Computed values

Q: What does r²SCAN with HSE06 band edges give for a Co-for-Ca substitution in calcium oxide (CaO) (in the growth that favours it most)?
A: The formation energy with Fermi level in mid gap is 0.92 eV.

Task: estimate the r²SCAN+rVV10 result for Zr₂BBr₂ (R-3m, #166).
Answer: interband ε2 (0.5 eV) 0.00, interband ε2 (0.75 eV) 0.04, interband ε2 (1 eV) 0.70, interband ε2 (1.25 eV) 2.5, interband ε2 (1.5 eV) 5.0 and interband ε2 (2 eV) 4.1

Task: estimate the DFT (r2SCAN) result for zinc sulfide (ZnS) (R3m, #160) (on the lattice of ZnSe).
Answer: lowest optical phonon at the zone centre (negative if imaginary) 69.53 cm⁻¹, mean electronic relative permittivity 5.473, long-wavelength refractive index (mean over directions) 2.340 and birefringence (extraordinary less ordinary index) 0.013
When unstrained ZnS (phase not stated) is measured, the electronic permittivity is 5.2 and the refractive index is 2.36 (optical region). When unstrained ZnS (wurtzite, P63mc) is measured, the size of the birefringence is 0.004 (single crystal, at 1400 nm).

Q: What does HSE06+SOC give for hole transport in La₃CuSiSe₇ (P6₃, #173)?
A: The highest power factor over relaxation time (300 K) is 5.9 ×10¹⁰ W/(m K² s), the highest power factor over relaxation time (600 K) is 12 ×10¹⁰ W/(m K² s) and the highest power factor over relaxation time (900 K) is 15 ×10¹⁰ W/(m K² s).

Q: What does hybrid DFT (HSE06) give for the Ba-Pd-Zn compound BaPd₂Zn₂ (Fmmm, #69)?
A: The density of states within about 0.4 eV of the Fermi level is 0.306 states/eV per atom.

Q: What does DFT (r2SCAN) give for ZnHgSi2O6 (R3)?
A: The density is 7.709 g/cm³, the mean distance to the nearest neighbour is 1.868 Å, the lattice constant a is 4.989 Å, the lattice constant c is 12.53 Å and the mean distance from the Si site to its 6 nearest neighbours is 1.825 Å.

Task: estimate the HSE06+SOC result for conduction-band electrons in InGeS₃ (P-31m, #162).
Answer: highest power factor over relaxation time (300 K) 1.9 ×10¹⁰ W/(m K² s), highest power factor over relaxation time (600 K) 5.1 ×10¹⁰ W/(m K² s) and highest power factor over relaxation time (900 K) 9.3 ×10¹⁰ W/(m K² s)

Task: estimate the DFT (r2SCAN) result for iron sulfide (Fe₅S₆) (P-31c, #163).
Answer: volume 13.1 Å³/atom

Q: What does HSEsol give for magnesium beryllium zinc selenide (MgBe₂ZnSe₄) (P-42m, #111)?
A: The mean electron mass is 0.32 m_e.

Q: What does SCAN give for the Zr-Ag-In compound ZrAgIn (F-43m, #216) (remark: doubtful: the gap is so narrow that the bands may be inverted)?
A: The hole mass (harmonic mean over directions) is 0.737 m_e.

Q: What does r²SCAN+rVV10 with HSE06 band edges give for a Lu₂Ti₂O₇ (110) (Fd-3m)/CdS (110) (F-43m) heterostructure?
A: The valence offset (film less substrate) is -1.15 eV and the conduction offset (film less substrate) is 1.01 eV.

Task: estimate the DFT (r2SCAN) result for tantalum niobium carbide (TaNb₂C₂) (P4/mbm, #127).
Answer: energy of formation -0.28 eV/atom

Task: estimate the DFT (r2SCAN) result for a Ca contact to GaSb (001).
Answer: interface energy -3.18 J/m²

Task: estimate the DFT (r2SCAN) result for Ca2AuGa (P21/m).
Answer: permittivity at 633 nm (ε1) -9.5 and permittivity at 633 nm (ε2) 9.9

Q: What does DD-RSH-CAM give for S on the Cd site in cubic CdS (F-43m, #216) (remark: further charges may be stable)?
A: The transition level above valence band (+2/+1) is 0.56 eV, the transition level below conduction band (+2/+1) is 2.13 eV, the transition level above valence band (+1/0) is 1.17 eV and the transition level below conduction band (+1/0) is 1.51 eV.

Q: What does DFT (r2SCAN) give for Na3Cr2PaS6 (C2/m)?
A: The volume is 20.1 Å³/atom.